At the HISS level, hexagonal WCo5 (P-62m) (remark: doubtful: the cell isn't fully relaxed) shows a magnetization M of 1.5 μB per atom.
At the r²SCAN level, tetragonal Na2Eu2Ti3O10 (I4/mmm) shows a density of states at the Fermi level of 0.36 per eV per atom.
According to r²SCAN+rVV10 with HSE06 band edges, Fm-3m Au(111) on Fm-3m Rb2Te(111) (remark: this method failed a lab check: a barrier's change between two metals on one substrate) has an electron barrier height of 1.00 eV and a hole barrier height of 1.52 eV.
At the r²SCAN level, monoclinic BaTi5O11 (P2_1/c) (geometry optimized at the r²SCAN-D4 level) shows a high-frequency relative permittivity of 5.42.
According to r²SCAN+rVV10 with HSE06 band edges, the cubic GaSb(100)/orthorhombic In4Te3(010) heterointerface has a valence band offset ΔEv (positive if lower in In4Te3) of -0.0168 eV and a conduction band offset ΔEc (positive if lower in In4Te3) of 0.131 eV.
According to r²SCAN, orthorhombic Y5PtAg2 (Pbam) has an interband imaginary permittivity ε″ at 3 eV of 8.2 and an interband imaginary permittivity ε″ at 5 eV of 6.0.
At the r²SCAN+rVV10 level, monoclinic K3Bi2PuSe6 (C2/m) shows an avg. Bader vol. (K) of 21.5 Å³, an avg. Bader vol. (Bi) of 23.9 Å³, an avg. Bader vol. (Pu) of 22.1 Å³ and an avg. Bader vol. (Se) of 37.7 Å³.
According to PET-OMat-S (machine-learned potential), Cd4AsSe2I (I-4) has a K0 of 36 GPa.
According to r²SCAN, a neutral Ti-on-Zr antisite in Zr2TiNi4Sb4 (I-42m) (33-atom cell) has an average outward breathing displacement of the defect's nearest neighbours of -0.060 Å and a max. displacement of host atoms of 0.068 Å.
According to r²SCAN, a (100)-oriented surface of columbite-type MgV2O6 (terminated by O over V) has a tensile surface stress τ averaged over in-plane directions of -2.7 N/m.
At the r²SCAN+rVV10 level, monoclinic Na(CH4ON2)Cl·H2O (C2) shows an E(VB) − E(VB−1) of 0.00 eV.
According to r²SCAN with hybrid band edges, SiGe covered by a-Ti0.8Si0.2O2 (remark: a learned potential made the glass; this method failed its lab check) has a valence band offset (hole barrier) of 3.614 eV.
According to r²SCAN+rVV10, tetragonal Li2BaBr4 (I-42d) has a Ba 5p orbital occupancy per atom of 6.0, a VBM-referenced center of mass of the occupied Ba 5p partial DOS of -11.11 eV, a Br 4p orbital occupancy per atom of 5.8 and a VBM-referenced center of mass of the occupied Br 4p partial DOS of -1.17 eV.
According to r²SCAN, hexagonal Sc6CoSn2 (P-62m) has an unscreened intraband plasma energy of 2.85 eV, an unscreened plasma energy (minimum over polarisation directions) of 1.63 eV, an energy of the lowest plasmon mode of 14.24 eV, a solar-weighted absorptance of an optically thick sample of 49 %, a visible transmittance T_vis at a film thickness of 10 nm of 31 % and a spectral extent of optical hyperbolicity of 0.00 eV.
According to r²SCAN+U, LiCoAsO4 (Pnma) has a ratio of bulk to shear moduli (K/G) of 1.94, a longitudinal elastic wave velocity (vl) of 5.95 km/s, a sound velocity vT (shear mode) of 3.29 km/s, a Debye-averaged speed of sound of 3.66 km/s, a characteristic Debye temperature Θ of 492 K and a minimal lattice thermal conductivity (k_min) of 1.4 W/(m·K).
According to r²SCAN, tetragonal La4Zn2O (I4/mmm) has a Drude plasma frequency of 2.38 eV, a Fermi velocity vF (rms) of 3.73 ×10⁵ m/s, a λ × ρ0 of 33.9 ×10⁻¹⁶ Ω m², a ħω_p,min of 2.34 eV, a maximum plasma energy ħω_p of 2.45 eV and an electrical resistivity times electron mean free path (ρ·λ) for transport along the best axis of 33.1 ×10⁻¹⁶ Ω m².
At the r²SCAN level, ilmenite-type ZnGeO3 (R-3) (-1.5% biaxial strain in the (11-20) plane) shows a total (electronic + ionic) dielectric constant of 13.
According to r²SCAN shifted to the HSE06 gap, monoclinic Pb2NbO2(SeO3)2Cl (P2_1) has a lowest photon energy with direct absorption coefficient α_dir ≥ 1 μm⁻¹ of 4.25 eV, a calculated offset of the absorption onset above the band gap of 0.66 eV, a lowest photon energy with direct absorption coefficient α_dir ≥ 10 μm⁻¹ of 4.92 eV, an absorption coefficient at 589 nm from direct transitions of 0.00 per μm and a maximum theoretical PV efficiency for a 0.5-micrometer-thick absorber (direct absorption only) of 0.1 %.
At the r²SCAN level, hexagonal Na2NbH6 (P-62m) shows a K0 of 49 GPa.
At the r²SCAN level, trigonal SrCaNi2P2 (P-3m1) shows a spectral extent of optical hyperbolicity of 0.92 eV and an interband ε2 averaged over 800–2500 nm of 15.
According to r²SCAN+rVV10 shifted to the HSE06 gap, monoclinic K2ReI4Cl2 (C2/m) has a calculated offset of the absorption onset above the band gap of 0.31 eV, a lowest photon energy with direct absorption coefficient α_dir ≥ 10 μm⁻¹ of 2.66 eV, an absorption coefficient at 589 nm from direct transitions of 0.00 per μm and a maximum theoretical PV efficiency for a 0.5-micrometer-thick absorber (direct absorption only) of 11.2 %.
At the r²SCAN level, monoclinic Sc8CoPd2 (C2/m) shows a magnetization M of 0.0 μB per atom.
According to DD-RSH-CAM, Vac_O in normal spinel Mg2TiO4 has a (+2/+1) double donor level above the valence band of 3.28 eV, a (+2/+1) double donor level below the conduction band of 5.03 eV, a (+1/0) donor level above the valence band of 5.49 eV, a donor ionization energy (+1/0) of 2.82 eV and an acceptor ionization energy (0/-1) of 6.71 eV.
According to r²SCAN+rVV10 with HSE06 band edges, the tetragonal RbAgO(100)/tetragonal CuGaSe2(103) heterointerface has a valence band offset ΔEv (positive if lower in CuGaSe2) of -0.668 eV and a conduction band offset ΔEc (positive if lower in CuGaSe2) of 0.849 eV.